Within GFN1-xTB (tight binding), C3 Si5 [No. 8] is found to have a unit cell volume (16 atoms) of 219.1 Å³.
YRe4B4 (yttrium rhenium boride) [No. 137] was studied in r2SCAN, where its unit cell volume equals 218.3 Å³, its number of atoms in the cell equals 18 and its volume per atom equals 12.13 Å³.
PbHgS2 (lead mercury sulfide) [No. 156] was studied in r2SCAN+rVV10, where its cell volume equals 119.3 Å³ and its number of atoms in the cell equals 4.
Y4CoCu3 intermetallic [No. 6] was studied in r2SCAN, where its unit cell volume (8 atoms) equals 169.7 Å³.
Within r2SCAN+rVV10, F5 H4 N3 O2 S1 [No. 11] is found to have a unit cell volume (30 atoms) of 294.3 Å³.
Within r2SCAN+rVV10, Pd5SnSe2 (palladium tin selenide) [No. 139] is found to have a unit cell volume of 288.0 Å³ and a number of formula units Z of 2.
TiW2NbCo8 intermetallic [No. 160] was studied in r2SCAN (remark: doubtful), where its cell volume V (hexagonal axes, 36 atoms) equals 449.4 Å³.
Within HSEsol, HfZr5Al3N3 (hafnium zirconium aluminum nitride) [No. 8] is found to have a unit cell volume of 381.4 Å³, a number of formula units Z of 2 and a volume per atom of 15.89 Å³.
Cs4 K1 O7 Ti2 Tl1 [No. 4] was studied in r2SCAN, where its volume of the unit cell (Z = 2) equals 725.4 Å³.
Ba2IrO3 (barium iridium oxide) [No. 71] was studied in r2SCAN, where its unit cell volume equals 209.9 Å³ and its number of formula units Z equals 2.
Within Tersoff (force field), Ge3 Si1 [No. 186] is found to have a unit cell volume of 175.5 Å³ and a number of formula units Z of 2.
InGaF6 (indium gallium fluoride) [No. 60] was studied in r2SCAN, where its cell volume V equals 415.0 Å³, its number of formula units Z equals 4 and its volume per atom equals 12.97 Å³.
Within LDA, Sc2AlN3 [I4/mmm] is found to have a cell volume (Z = 2) of 121.1 Å³ and a volume per atom of 10.09 Å³.
CdI2-type FeI2 was studied in r2SCAN+U+rVV10, where its conventional cell volume equals 96.84 Å³, its number of atoms in the cell equals 3 and its volume per atom equals 32.28 Å³.
Within PBEsol, CaYPd4Mg2 intermetallic [No. 187] is found to have a unit cell volume (Z = 1) of 154.7 Å³.
At5 Cs1 Cu1 Ga1 [No. 143] was studied in r2SCAN+rVV10, where its cell volume (8 atoms) equals 333.2 Å³.
Within rigid-ion Morse (force field), Ge1 O6 Ti2 [No. 5] (remark: doubtful) is found to have a unit-cell volume (18 atoms) of 332.5 Å³.
LiZr2NiIn intermetallic [No. 65] was studied in LAK, where its unit cell volume equals 381.5 Å³, its number of formula units Z equals 4 and its volume per atom equals 19.07 Å³.
Within PBE, Sm2Co7B3 (samarium cobalt boride) [No. 191] is found to have a unit-cell volume (Z = 2) of 284.6 Å³.
Within PET-OMAD-S (machine-learned potential), CsRb3K2As2 [P3m1] is found to have a volume of the unit cell of 322.4 Å³ and a number of formula units Z of 1.
Within r2SCAN, AgAu2 intermetallic [No. 63] is found to have a cell volume V (12 atoms) of 209.0 Å³.
Cu3Te2 (copper telluride) [No. 113] was studied in r2SCAN, where its volume of the conventional unit cell equals 204.3 Å³ and its number of atoms in the cell equals 10.
Within PET-OMat-S (machine-learned potential), Li4TaCo3O8 [R-3m] is found to have a unit-cell volume (hexagonal axes, 48 atoms) of 457.6 Å³.
Ba4 Cl1 H1 N2 [No. 166] was studied in PET-MAD-S 1.6 (machine-learned potential), where its unit-cell volume (hexagonal axes, 24 atoms) equals 621.5 Å³.
As1 Hg1 S3 W2 [No. 187] was studied in HSE06, where its volume of the unit cell (14 atoms) equals 393.0 Å³.
RhGa2Al6 intermetallic [No. 189] was studied in r2SCAN+rVV10, where its unit cell volume equals 145.0 Å³ and its number of atoms in the cell equals 9.
Within LDA, TaWN [P3m1] is found to have a cell volume of 37.44 Å³ and a number of formula units Z of 1.
Ir3 Se2 Te4 [No. 12] was studied in r2SCAN, where its unit cell volume equals 407.1 Å³, its number of atoms in the cell equals 18 and its volume per atom equals 22.61 Å³.
Within HSE06, Cd3 Hg3 S1 Se5 [No. 156] is found to have a volume of the unit cell of 344.1 Å³ and a number of formula units Z of 1.
La2AgZn3 intermetallic [No. 8] was studied in SG4, where its volume of the conventional unit cell (Z = 2) equals 262.2 Å³.
Within r2SCAN, ZrInAl2 intermetallic [No. 119] is found to have a cell volume V of 151.8 Å³ and a number of atoms in the cell of 8.
InAlSb2 [P-4m2] was studied in PBE+D4, where its unit-cell volume equals 127.3 Å³, its number of formula units Z equals 1 and its volume per atom equals 31.83 Å³.